First-principles data

r2SCAN, harmonic predicts that L10 CdPd has a lowest optical phonon frequency ω_opt(Γ) in r2SCAN (< 0 if imaginary) of 142 cm-1, a max. phonon frequency at q = 0 (r2SCAN, without NAC) of 176 cm-1, an ω_min at cell-doubling q-points (r2SCAN, negative if imaginary) of 46 cm-1, a frequency of the leading phonon instability in r²SCAN (negative, 0 if no mode is unstable) of 0 cm-1, a highest lattice vibrational frequency from the r2SCAN meta-GGA of 186 cm-1 and a r²SCAN mean phonon frequency of 119 cm-1.

r2SCAN, harmonic gives HoGa2 (P6/mmm) (element: Ga) a lowest optical phonon frequency ω_opt(Γ) in r2SCAN (< 0 if imaginary) of 36 cm-1, a max. phonon frequency at q = 0 (r2SCAN, without NAC) of 280 cm-1, an ω_min at cell-doubling q-points (r2SCAN, negative if imaginary) of 47 cm-1, a frequency of the leading phonon instability in r²SCAN (negative, 0 if no mode is unstable) of 0 cm-1, a highest lattice vibrational frequency from the r2SCAN meta-GGA of 285 cm-1 and a r²SCAN mean phonon frequency of 138 cm-1.

r2SCAN, harmonic predicts that chalcopyrite lithium indium diselenide (I-42d) has a lowest optical phonon frequency ω_opt(Γ) in r2SCAN (< 0 if imaginary) of 65 cm-1, a max. phonon frequency at q = 0 (r2SCAN, without NAC) of 344 cm-1, an ω_min at cell-doubling q-points (r2SCAN, negative if imaginary) of 37 cm-1, a frequency of the leading phonon instability in r²SCAN (negative, 0 if no mode is unstable) of 0 cm-1, a highest lattice vibrational frequency from the r2SCAN meta-GGA of 356 cm-1 and a r²SCAN mean phonon frequency of 178 cm-1.

r2SCAN, harmonic predicts that Ni3Si (Pm-3m) has a lowest optical phonon frequency ω_opt(Γ) in r2SCAN (< 0 if imaginary) of 211 cm-1, a max. phonon frequency at q = 0 (r2SCAN, without NAC) of 338 cm-1, an ω_min at cell-doubling q-points (r2SCAN, negative if imaginary) of 69 cm-1, a frequency of the leading phonon instability in r²SCAN (negative, 0 if no mode is unstable) of 0 cm-1, a highest lattice vibrational frequency from the r2SCAN meta-GGA of 358 cm-1 and a r²SCAN mean phonon frequency of 233 cm-1.